Simulation summary

C2H7FeO8P (space group P21/c)
functional: r²SCAN+U+rVV10
calculated minimum direct energy gap: 3.45 eV

Nd4O4Se3 (space group Amm2), electrons
functional: HSE06 hybrid DFT
Seebeck coefficient S at T = 900 K and doping concentration 1e+18 cm⁻³: -633 μV K⁻¹
Seebeck coefficient S at T = 900 K and doping concentration 1e+19 cm⁻³: -436 μV K⁻¹
Seebeck coefficient S at T = 900 K and doping concentration 1e+20 cm⁻³: -246 μV K⁻¹
Seebeck coefficient S at T = 900 K and doping concentration 1e+21 cm⁻³: -86 μV K⁻¹

Cs3Al2Sb3 (space group P21/m), Al-on-Sb antisite (Al_Sb), site multiplicity 2, Wyckoff letter e, coordinates 0.32 0.25 0.46
functional: r²SCAN+rVV10 with HSE06 band edges
(2+/+) level relative to the valence band maximum: 0.24 eV
(2+/+) level's depth below the conduction band minimum: 1.02 eV
(+/0) level relative to the valence band maximum: 0.46 eV
(+/0) level's depth below the conduction band minimum: 0.80 eV
(0/−) level relative to the valence band maximum: 0.94 eV
(0/−) level's depth below the conduction band minimum: 0.32 eV

FeCo3 (space group P4/mmm)
functional: DFT (PBEsol)
majority-spin plasma energy: 5.1 eV
density of states at the Fermi energy in the majority spin channel: 0.19 per eV per atom
λ_ep for majority-spin carriers: 0.13
spin-resolved λ_tr for the majority channel: 0.10
plasma frequency of the minority-spin carriers: 4.2 eV
minority-spin electronic density of states N_↓(E_F): 0.88 per eV per atom